DFT results

## Na2PbI4 [Cmmm], Tl on Pb's site
HSE06 results
transition level above valence band (+1/0): 0.71 eV
transition level below conduction band (+1/0): 2.86 eV
transition level above valence band (0/-1): 0.91 eV
transition level below conduction band (0/-1): 2.66 eV

## monoclinic Na2Te2O5 [C2/c, No. 15], antisite Te on the Na sublattice (TeNa), 8f site at (0.17, 0.01, 0.71)
HSE06 results
transition level above valence band (+3/+1): 1.58 eV
transition level below conduction band (+3/+1): 2.51 eV
transition level above valence band (+1/-1): 2.41 eV
transition level below conduction band (+1/-1): 1.68 eV

## tetragonal AgIn3P2Te2 [P-4m2, No. 115], Te-site F (FTe)
r²SCAN+rVV10 with HSE06 band edges results
remark: further charges may be stable
transition level above valence band (+1/-1): 0.67 eV
transition level below conduction band (+1/-1): 0.06 eV

## BaPd(PO4)2 [C2/m], Cr on Pd's site
r²SCAN with HSE06 band edges results
remark: further charges may be stable
transition level above valence band (+1/0): 0.90 eV
transition level below conduction band (+1/0): 1.70 eV
transition level above valence band (0/-1): 1.91 eV
transition level below conduction band (0/-1): 0.69 eV

## orthorhombic HgZn2S3 (mercury zinc sulfide) [Fdd2, No. 43], native S interstitial (S_{i})
HSE06 results
transition level above valence band (+2/+1): 0.37 eV
transition level below conduction band (+2/+1): 1.74 eV
transition level above valence band (+1/0): 0.50 eV
transition level below conduction band (+1/0): 1.61 eV

## rhombohedral Bi2TeS2 [R3m, No. 160], antisite S on the Bi sublattice (SBi), 3a (0, 0, 0)
r²SCAN+rVV10 with HSE06 band edges results
transition level above valence band (+1/0): 0.70 eV
transition level below conduction band (+1/0): 0.46 eV
transition level above valence band (0/-1): 0.71 eV
transition level below conduction band (0/-1): 0.45 eV

## monoclinic C6H3Cl2OTl [P21/c, No. 14], Tl vacancy (VTl)
r²SCAN+rVV10 with HSE06 band edges results
remark: further charges may be stable
transition level above valence band (0/-1): 1.20 eV
transition level below conduction band (0/-1): 2.59 eV

## rhombohedral ZnInGaO4 (zinc indium gallium oxide) [R3m, No. 160], interstitial As atom (As_{i})
HSE06 results
transition level above valence band (+3/+1): 2.41 eV
transition level below conduction band (+3/+1): 0.62 eV
transition level above valence band (+1/0): 3.00 eV
transition level below conduction band (+1/0): 0.03 eV